Computed values

compound  space group  functional  remark  Sc₃In₂N₅–Sc₃Al₂N₅ mixing energy (Immm endmembers as reference) [meV atom⁻¹]
Sc₃AlInN₅  #44  PW91  doubtful: it includes the strain energy of another functional's geometry  10.73